{"formula": "film of I-42d CdGeAs2(100) on P63mc AlN(0001)B, lattice match 2", "xc": "r2SCAN+rVV10 with HSE06 band edges", "Ev(CdGeAs2) - Ev(AlN) [eV]": 2.53, "Ec(CdGeAs2) - Ec(AlN) [eV]": -2.66}
{"formula": "film of I-42d CuInSe2(101) on I41/amd ZrSiO4(100)", "xc": "r2SCAN+rVV10 with HSE06 band edges", "Ev(CuInSe2) - Ev(ZrSiO4) [eV]": 3.58, "Ec(CuInSe2) - Ec(ZrSiO4) [eV]": -2.17}
{"formula": "film of P-3m1 BaMg2Sb2(0001) on P21/m Y2S3(10-1)", "xc": "r2SCAN+rVV10 with HSE06 band edges", "Ev(BaMg2Sb2) - Ev(Y2S3) [eV]": 1.62, "Ec(BaMg2Sb2) - Ec(Y2S3) [eV]": 0.44}
{"formula": "F-43m BP(111)B on Pbam Ca2SnO4(010)", "xc": "r2SCAN+rVV10 with HSE06 band edges", "Ev(BP) - Ev(Ca2SnO4) [eV]": 3.24, "Ec(BP) - Ec(Ca2SnO4) [eV]": 0.72}
{"formula": "film of F-43m CdTe(100) on P-4m2 HgCdTe2(001) [zincblende (100)]", "xc": "r2SCAN+rVV10 with dielectric-dependent hybrid r2SCAN band edges", "remark": "not checked against measurements", "Ev(CdTe) - Ev(HgCdTe2) [eV]": -0.34, "Ec(CdTe) - Ec(HgCdTe2) [eV]": 0.77}
{"formula": "film of P4/nmm LaSF(001) on F-43m InP(110)", "xc": "r2SCAN+rVV10 with HSE06 band edges", "Ev(LaSF) - Ev(InP) [eV]": -1.68, "Ec(LaSF) - Ec(InP) [eV]": -0.713}
{"formula": "film of F-43m AlSb(100) on I4/mmm BaO2(001)", "xc": "r2SCAN+rVV10 with HSE06 band edges", "Ev(AlSb) - Ev(BaO2) [eV]": 1.51, "Ec(AlSb) - Ec(BaO2) [eV]": -0.80}
{"formula": "film of P4/nmm BiOF(001) on F-43m CdSe(100)", "xc": "r2SCAN+rVV10 with HSE06 band edges", "Ev(BiOF) - Ev(CdSe) [eV]": -2.26}
{"formula": "R-3m CaCN2(01-12) on Fm-3m BaF2(111)", "xc": "r2SCAN+rVV10 with HSE06 band edges", "Ev(CaCN2) - Ev(BaF2) [eV]": 3.70, "Ec(CaCN2) - Ec(BaF2) [eV]": -0.28}
{"formula": "film of P42/nmc Zn3P2(101) on Fm-3m Li2S(111)", "xc": "r2SCAN+rVV10 with HSE06 band edges", "Ev(Zn3P2) - Ev(Li2S) [eV]": 2.49, "Ec(Zn3P2) - Ec(Li2S) [eV]": -0.663}
{"formula": "P42/mnm FeGa3(001) on I4/mcm KN3(001)", "xc": "r2SCAN+rVV10 with HSE06 band edges", "Ev(FeGa3) - Ev(KN3) [eV]": 2.86, "Ec(FeGa3) - Ec(KN3) [eV]": -1.74}
{"formula": "film of F-43m BeTe(110) on I-42d CuInSe2(110)", "xc": "r2SCAN+rVV10", "Ev(BeTe) - Ev(CuInSe2) [eV]": -0.22}